First-principles data

r2SCAN run on TiNbSbO6 (P-1, #2) finished: self-trapped electron level depth = 0.72 eV, self-trapping energy E_ST for electrons = 0.28 eV, Ti-centered electron polaron level depth = 0.72 eV